DFT results

According to r2SCAN+rVV10, yttrium monoiodide (YI) (R-3m) (remark: the magnetic order is undecided) has a net magnetic moment of 0.4 μB per atom.
At the DFT (r2SCAN) level, LaNi2RuB2 (Cmmm) shows a net magnetic moment of 0.0 μB per atom.
According to r2SCAN+rVV10, ordered CsSn0.5Si0.5I3 (I4/m) has a net magnetic moment of 0.0 μB per atom.
At the r2SCAN+rVV10 level, La5CuBi3 (P6_3/mcm) shows a net magnetic moment of 0.3 μB per atom.
According to DFT (r2SCAN), Rb2PaF7 (C2/c) has a net magnetic moment of 0.0 μB per atom.
At the DFT (r2SCAN) level, KZn2ScTe4 (P-3m1) shows a net magnetic moment of 0.0 μB per atom.
At the vdW-DF-cx level, 2H-MoS2 (P63/mmc) shows a net magnetic moment of 0.0 μB per atom.
According to DFT (r2SCAN), Cs2Mo3O9(SeO3) (P6_3) has a net magnetic moment of 0.0 μB per atom.
According to DFT (r2SCAN), BaGaSbO (Pmn21) has a net magnetic moment of 0.0 μB per atom.
According to DFT (PBE), RbSrBi2O6 (Fm-3m) has a net magnetic moment of 0.0 μB per atom.
At the DFT (r2SCAN) level, SrEuGa4H4 (P-3m1) shows a net magnetic moment of 0.7 μB per atom.
At the DFT (r2SCAN) level, Cs4Th3O8 (C2/m) shows a net magnetic moment of 0.0 μB per atom.
At the DFT (r2SCAN) level, SrHgF4 (C2/c) shows a net magnetic moment of 0.0 μB per atom.
At the DFT (r2SCAN) level, YPd2Ge2 (I4/mmm) shows a net magnetic moment of 0.0 μB per atom.
According to DFT (r2SCAN), PbSnTa2S4 (P-3m1) has a net magnetic moment of 0.0 μB per atom.
According to DFT (PBE), Er2Ir5B2 (R-3m) (remark: 4f moments left out) has a net magnetic moment of 0.0 μB per atom.